crystal & symmetry & case & functional & energy of oxygen adsorption with the Heyd–Scuseria–Ernzerhof (HSE06) functional [eV] \\
\hline
GeTa$_{2}$ & I4/mcm & (112)-oriented surface & the study of adsorption in HSE06 (starting from r2SCAN's structures) & -2.587 \\
NiSiW & Pnma & (210)-oriented surface & the study of adsorption in HSE06 (starting from r2SCAN's structures) & -0.839 \\